Simulation summary

Task: estimate the r2SCAN+rVV10, from the Fermi surface result for Sr7Tl6Br2 (Fm-3m).
Answer: mean plasma frequency 2.11 eV

Task: estimate the r2SCAN result for KPt2B2 (Cmcm).
Answer: formation energy -0.4 eV per atom

Q: What does PBE give for LaN2 (I4/mcm)?
A: The density is 6.44 g/cm³, the energy above competing phases is 443 meV/atom, the cohesive energy is 5.35 eV/atom and the states at Fermi level is 1.07 per eV per atom.

Q: What does r2SCAN give for MgZnO2 (P-4m2) (-0.8% biaxial strain in the (100) plane)?
A: The volume is 12 Å³ per atom.

Q: What does PBEsol give for NbWCN (P3m1)?
A: The resistivity times mean free path, ρλ (along c) is 55.10 10⁻¹⁶ Ω m².

Task: estimate the r2SCAN result for K3Sc(BO3)2 (P-3m1).
Answer: density 2.79 g/cm³, energy above competing phases -14 meV/atom and cohesive energy 5.67 eV/atom

Q: What does PBE give for ordered Ta0.5Nb0.5 (Pm-3m)?
A: The density of states within about 0.2 eV of the Fermi level is 1.501 states/eV per atom, the mean Fermi velocity is 5.262 10⁵ m/s, the shear modulus (Hill average) is 50.16 GPa, the Young's modulus (Hill average) is 138.0 GPa, the elastic constant C11 is 256.4 GPa and the elastic constant C12 is 148.1 GPa.

Q: What does r2SCAN give for IrSbTe (P213)?
A: The formation energy is -0.5 eV per atom.

Q: What does r2SCAN give for CaNbO2N (I4cm)?
A: The formation energy is -2.5 eV per atom.

Task: estimate the r2SCAN+rVV10 result for half-Heusler YPdBi (F-43m).
Answer: hole mass in the heaviest direction 0.20 mₑ, holes' distance to the next band at their edge 0.00 eV, electrons' least distance to the next band, among the states near their edge 1.03 eV, holes' least distance to the next band, among the states near their edge 0.00 eV, mean mass of the heavier carrier 0.50 mₑ and contrast between the electrons' and the holes' directions 1.0

Q: What does LDA give for a sheet of CdCl2 (R-3m) (1 layer)?
A: The mean electron effective mass is 0.44 electron masses.

Experiment gives MgS (Fm-3m) a static permittivity of 11 (rock salt).
Q: What does PBEsol give for rock-salt MgS (Fm-3m)?
A: The static dielectric constant is 15.

Q: What does r2SCAN give for K2ZrSe3 (C2/m)?
A: The calculated Kane energy of the transition across the least direct gap is 0.55 eV.

Task: estimate the PBEsol result for InAlNSb (R3m) (remark: without LO-TO splitting).
Answer: highest zone-center phonon frequency 664 cm⁻¹

Q: What does r2SCAN+rVV10 give for LiPb2SbTe4 (R-3m)?
A: The density is 6.95 g/cm³ and the cohesive energy is 3.06 eV/atom.

Task: estimate the r2SCAN result for LiCoPd2 (Fm-3m).
Answer: largest atomic moment 2.25 μB, magnetisation 0.00 T, size of the spin polarisation at Fermi level 0.0 % and lead of parallel spins over the best other order -146 meV per magnetic atom